{"formula": "ordered Hf2Ge0.5Si0.5", "sg": "P4/mcc, tetragonal", "xc": "DFT (r2SCAN)", "unit cell volume (12 atoms) [Å³]": 226.4}
{"formula": "Na2BaSrBi2", "sg": "P-4m2", "xc": "r²SCAN+D3(BJ)", "unit cell volume [Å³]": 241.2, "number of atoms in the cell": 6}
{"formula": "Be2GeSiBi4", "sg": "I-4, tetragonal", "xc": "PET-OMat-S (machine-learned potential)", "unit cell volume [Å³]": 458.2, "number of formula units Z": 2}
{"formula": "Fe3InSn2", "sg": "P6/mmm", "xc": "DFT (r2SCAN)", "remark": "not the ground state; doubtful", "unit cell volume (6 atoms) [Å³]": 108.8}
{"formula": "Ba7Ir6O19", "sg": "C2/m", "xc": "DFT (r2SCAN)", "unit cell volume (64 atoms) [Å³]": 928.6}
{"formula": "BaRh2Sb2", "sg": "I4/mmm, tetragonal", "xc": "DFT (r2SCAN)", "unit cell volume (Z = 2) [Å³]": 249.8, "volume per atom [Å³]": 24.98}
{"formula": "ScMg3", "sg": "Pm-3m, cubic", "xc": "DFT (PBEsol)", "unit cell volume (Z = 1) [Å³]": 89.88}
{"formula": "V6MnCo", "sg": "Pm-3", "xc": "DFT (PBEsol)", "unit cell volume (Z = 1) [Å³]": 97.20}
{"formula": "Ba3AlO5", "sg": "I4/mcm, tetragonal", "xc": "DFT (r2SCAN)", "unit cell volume (Z = 4) [Å³]": 609.5}
{"formula": "S", "sg": "P3221", "xc": "PET-OMAD-S+D3(BJ) (machine-learned potential)", "remark": "doubtful: it relaxed to a cell whose proportions differ from the given one's by over 8%", "unit cell volume [Å³]": 60.88, "number of atoms in the cell": 3, "volume per atom [Å³]": 20.29}
{"formula": "ScCr2Nb3O12", "sg": "P2/c, monoclinic", "xc": "DFT (r2SCAN)", "unit cell volume (36 atoms) [Å³]": 393.8}
{"formula": "CoRhBi2", "sg": "P-3m1, trigonal", "xc": "OFR2", "unit cell volume (Z = 1) [Å³]": 77.68, "volume per atom [Å³]": 19.42}
{"formula": "AlB2", "sg": "P6/mmm, hexagonal", "xc": "MACE-MPA-0 (machine-learned potential)", "unit cell volume (3 atoms) [Å³]": 25.19}
{"formula": "ScAu6Zn5", "sg": "Cmmm", "xc": "DFT (r2SCAN)", "unit cell volume (24 atoms) [Å³]": 390.0, "volume per atom [Å³]": 16.25}
{"formula": "Hf2O", "sg": "P-3m1", "xc": "vdW-DF2", "unit cell volume [Å³]": 48.98, "number of atoms in the cell": 3}
{"formula": "Sr2HgS3", "sg": "C2/m, monoclinic", "xc": "hybrid DFT (HSE06)", "unit cell volume [Å³]": 357.4, "number of formula units Z": 2}
{"formula": "NbTi3C2Si2", "sg": "Pmm2, orthorhombic", "xc": "SevenNet-l3i5 (machine-learned potential)", "unit cell volume (Z = 1) [Å³]": 108.4}
{"formula": "ZrSi2O6", "sg": "C222", "xc": "rigid-ion Morse (force field)", "unit cell volume (18 atoms) [Å³]": 319.3, "volume per atom [Å³]": 17.74}
{"formula": "CaWO4", "sg": "P2/c, monoclinic", "xc": "PET-MAD-S 1.6 (machine-learned potential)", "unit cell volume (Z = 2) [Å³]": 151.4}
{"formula": "Ba3PdSb2", "sg": "Pnma", "xc": "DFT (r2SCAN)", "unit cell volume [Å³]": 880.8, "number of atoms in the cell": 24}
{"formula": "BaPb3-type YAl3", "xc": "DFT (r2SCAN)", "unit cell volume (hexagonal axes, Z = 9) [Å³]": 698.8}
{"formula": "CuAs2PtO6", "sg": "R3, rhombohedral", "xc": "MACE-MPA-0 (machine-learned potential)", "unit cell volume (hexagonal axes, 30 atoms) [Å³]": 410.3}
{"formula": "CdBiSbTe", "sg": "R3m, rhombohedral", "xc": "DFT (LDA)", "unit cell volume (hexagonal axes, 12 atoms) [Å³]": 449.8}
{"formula": "LaCoAl4", "sg": "Cmcm, orthorhombic", "xc": "SevenNet-l3i5 (machine-learned potential)", "unit cell volume (Z = 4) [Å³]": 443.8}
{"formula": "double perovskite La2MnTiO6", "xc": "r²SCAN+U", "unit cell volume (20 atoms) [Å³]": 255.8, "volume per atom [Å³]": 12.79}
{"formula": "(PH2Cl)(PCl3)(POCl3)·H2O", "sg": "P1, triclinic", "xc": "r²SCAN+D4", "unit cell volume [Å³]": 362.4, "number of formula units Z": 1, "volume per atom [Å³]": 22.65}
{"formula": "Ga5P3As2", "sg": "R3m, rhombohedral", "xc": "GFN1-xTB (tight binding)", "unit cell volume (hexagonal axes) [Å³]": 691.5, "number of formula units Z": 3}
{"formula": "Sc4Pd3In", "sg": "R-3m, rhombohedral", "xc": "OFR2", "unit cell volume (hexagonal axes, 24 atoms) [Å³]": 447.5}
{"formula": "Mg8Cd8O15Te", "sg": "P1, triclinic", "xc": "r²SCANh", "unit cell volume (32 atoms) [Å³]": 387.2}
{"formula": "La2YAgS5", "sg": "Cmc21", "xc": "DFT (r2SCAN)", "unit cell volume (Z = 4) [Å³]": 830.5}
{"formula": "Zr3N3TeF", "sg": "Cmcm, orthorhombic", "xc": "DFT (r2SCAN)", "unit cell volume (32 atoms) [Å³]": 516.5, "volume per atom [Å³]": 16.14}
{"formula": "ordered Cd0.5Hg0.5S", "sg": "R3m, rhombohedral", "xc": "AM05", "unit cell volume (hexagonal axes, 12 atoms) [Å³]": 299.8}